crystal & symmetry & system & method & γ [mJ/(mol K²)] \\
\hline
trigonal TiPtSe3Te & P3m1, No. 156 & on the lattice of HfPtSe3Te & PBEsol+DMFT & 5.538 \\